Crystal  Space group  Theory  Volume of the unit cell (Z = 1) [Å³]
Zr3Ir3BiSb2  P3m1  r2SCAN+D4  192.2